Simulation summary

MgMoTeO6 (P21212), (001) surface, ending in 2 O over Mo, from the bulk band edges
functional: r2SCAN+rVV10
surface ionization potential (IP): 8.2 eV

Ca(H2PO4)2·H2O (P-1), (001) surface, ending in H over H and O, from the bulk band edges
functional: r2SCAN+rVV10
surface ionization potential (IP): 7.6 eV

(010)-oriented TiSn9O20 surface (C2/m), terminated by 5 O over TiSn9O10, from the bulk band edges
functional: DFT (r2SCAN)
surface ionization potential (IP): 8.1 eV

(11-20)-oriented KClF2 surface (R-3m), 13.0 Å film
functional: DFT (r2SCAN)
surface ionization potential (IP): 6.8 eV

(11-20)-oriented Y3CuSnS7 surface (P6_3), terminated by Y over Y and 2 S, from the bulk band edges
functional: hybrid DFT (HSE06)
surface ionization potential (IP): 4.8 eV

(100)-oriented BeCdGe2As4 surface (I-4), terminated by half a plane of As over As, from the bulk band edges
functional: hybrid DFT (HSE06)
surface ionization potential (IP): 5.1 eV

(001)-oriented CuWO3F2 surface (P2_1/m), terminated by half a plane of Cu over 2 F, from the bulk band edges
functional: hybrid DFT (HSE06)
surface ionization potential (IP): 9.6 eV

(11-1)-oriented CaMg5Se6 surface (C2/m), terminated by Se over 2 Mg, from the bulk band edges
functional: hybrid DFT (HSE06)
surface ionization potential (IP): 6.3 eV

(116)-oriented In2AlSb3 surface (I-4m2)
functional: r2SCAN+rVV10
surface ionization potential (IP): 4.9 eV

(010)-oriented GaSeCl surface (Pnnm)
functional: r2SCAN+rVV10
surface ionization potential (IP): 7.6 eV

(001)-oriented ZnNiP4O12 surface (C2/c), terminated by O over O and O, from the bulk band edges
functional: r2SCAN+U
surface ionization potential (IP): 9.4 eV

(001)-oriented BaS3 surface (P2_12_12), terminated by S over S and BaS, from the bulk band edges
functional: hybrid DFT (HSE06)
surface ionization potential (IP): 6.2 eV

(010)-oriented 6-MnP4 surface, terminated by MnP4 over MnP2, from the bulk band edges
functional: hybrid DFT (HSE06)
surface ionization potential (IP): 5.6 eV

stannite Cu2HgSiTe4 (I-42m), (110) surface, ending in Te over 2 Cu, from the bulk band edges
functional: r2SCAN+rVV10
surface ionization potential (IP): 5.2 eV

PtSnSe, (100) film, about 9 Å thick, with Ge for the outermost Sn
functional: hybrid DFT (HSE06)
ionization potential (IP): 5.0 eV

(010)-oriented mullite-type Bi2Fe4O9 surface
functional: r2SCAN+U
surface ionization potential (IP): 5.5 eV